First-principles data

Formula	Space group	System	Functional	Remark	Result
Mg4Co8Al3Si	Pm-3m	-	r²SCAN+rVV10	-	formation energy -0.1 eV per atom
Mg3Hg	P63/mmc	-	r2SCAN	has imaginary modes; without LO-TO splitting	highest zone-center phonon 283 cm⁻¹
ZrTa2Al4(112)	I4/mmm	-	r2SCAN	-	work function 4.3 eV
tungsten dioxydichloride	Pmc21	substitutional S on the Cl site (S_Cl), atomic chemical potentials pinned by the products of host decomposition	r²SCAN+rVV10 with HSE06 band edges	further charges may be stable	formation energy with Fermi level at valence band top (charge +3) -3.13 eV; formation energy with Fermi level at valence band top (charge +2) -1.25 eV; formation energy with Fermi level at valence band top (charge 0) 2.02 eV; formation energy with Fermi level at valence band top (charge -1) 4.06 eV
Cs2ZnPbCl6	Fm-3m	-	PET-MAD-S 1.6 (machine-learned potential)	-	longitudinal speed of sound in a polycrystal 3.476 km/s; transverse speed of sound in a polycrystal 1.807 km/s; elastic Debye temperature 193.5 K
CaAgAu2	P4/mmm	-	r2SCAN	-	interband ε2 (3 eV) 5.5; interband ε2 (5 eV) 4.6
TlCa2MnCl8	P2/m	-	r²SCAN+U+rVV10	-	hole mass (along b) 0.66 m_e; hole mass (at 11° from [10−1]) 3.6 m_e; hole mass (at 14° from [101]) 20 m_e
(ClF)(Cl2)2	Cm	-	r²SCAN+rVV10 shifted to the HSE06 gap	-	refractive index at 589 nm (along b) 1.49; refractive index at 589 nm (perpendicular to the ab plane) 2.03; refractive index at 589 nm (along a) 2.13